First-principles data

Calculations on a La dopant on a Ca site (La_Ca) in CaCu2O4 in I4_1/a (in equilibrium with the phases into which the crystal would decompose) with r2SCAN with HSE06 band edges (remark: further charges may be stable) yield a defect formation energy E^f for a mid-gap Fermi level of -0.72 eV.